At the r²SCAN level, ZrCu2Al2 (P4/nmm) shows a Fermi-level density of states of 0.44 per eV per atom.
At the r²SCAN level, Pd3Cu (Imm2) shows a Fermi-level density of states of 1.05 per eV per atom.